At the r2SCAN level, CaRhAs (I4/mmm) shows a convex hull distance ΔE_hull of 23 meV per atom, a cohesive energy of the solid of 4.45 eV atom⁻¹, a density of states at the Fermi level of 0.56 per eV per atom, a bare Sommerfeld coefficient of 3.93 mJ/(mol K²) and a volumetric mass density of 6.16 g/cm3.

According to PBEsol+DMFT, Co₃Cu₅ (P4/mmm, No. 123) has a Sommerfeld coefficient of 91.60 mJ/(mol K²).